Simulation summary

compound, space group, method, result
As4Li4Ra3, Immm, r2SCAN+rVV10, average volume of lithium atoms by Bader partitioning 4.2 Å^3; average volume of radium atoms by Bader partitioning 31.4 Å^3; average volume of arsenic atoms by Bader partitioning 42.8 Å^3
Ni6SnV, P4/mmm, DFT-r2SCAN, average volume of vanadium atoms by Bader partitioning 9.1 Å^3; average volume of nickel atoms by Bader partitioning 11.6 Å^3; average volume of tin atoms by Bader partitioning 14.9 Å^3
calcium magnesium dioxide, Pnma, DFT-r2SCAN, average volume of calcium atoms by Bader partitioning 11.4 Å^3; average volume of magnesium atoms by Bader partitioning 4.8 Å^3; average volume of oxygen atoms by Bader partitioning 15.4 Å^3
RaPd(IO3)4, P1, DFT-r2SCAN, average volume of radium atoms by Bader partitioning 28.3 Å^3; average volume of palladium atoms by Bader partitioning 19.1 Å^3; average volume of iodine atoms by Bader partitioning 17.3 Å^3; average volume of oxygen atoms by Bader partitioning 16.1 Å^3
CaGa4In2, Cmcm, DFT-r2SCAN, average volume of calcium atoms by Bader partitioning 15.3 Å^3; average volume of indium atoms by Bader partitioning 25.8 Å^3; average volume of gallium atoms by Bader partitioning 22.4 Å^3
AuGeTe3Y, P21/m, r2SCAN+rVV10, average volume of yttrium atoms by Bader partitioning 15.9 Å^3; average volume of gold atoms by Bader partitioning 25.3 Å^3; average volume of germanium atoms by Bader partitioning 22.3 Å^3; average volume of tellurium atoms by Bader partitioning 37.0 Å^3
Cr8Fe, I4/mmm, DFT-r2SCAN, average volume of chromium atoms by Bader partitioning 12.5 Å^3; average volume of iron atoms by Bader partitioning 13.8 Å^3
CuGeP2, I-42d, DFT-r2SCAN, average volume of copper atoms by Bader partitioning 14.0 Å^3; average volume of germanium atoms by Bader partitioning 16.6 Å^3; average volume of phosphorus atoms by Bader partitioning 21.9 Å^3
Cr2MgO16P4Sb2, P-1, r2SCAN+U, average volume of magnesium atoms by Bader partitioning 5.0 Å^3; average volume of chromium atoms by Bader partitioning 12.2 Å^3; average volume of antimony atoms by Bader partitioning 19.5 Å^3; average volume of phosphorus atoms by Bader partitioning 2.8 Å^3; average volume of oxygen atoms by Bader partitioning 15.8 Å^3
La2MgSn, P4/mmm, DFT-r2SCAN, average volume of lanthanum atoms by Bader partitioning 28.2 Å^3; average volume of magnesium atoms by Bader partitioning 22.2 Å^3; average volume of tin atoms by Bader partitioning 43.3 Å^3
AuCo2MnN, P4/mmm, DFT-r2SCAN, average volume of manganese atoms by Bader partitioning 9.3 Å^3; average volume of cobalt atoms by Bader partitioning 10.1 Å^3; average volume of gold atoms by Bader partitioning 20.2 Å^3; average volume of nitrogen atoms by Bader partitioning 8.7 Å^3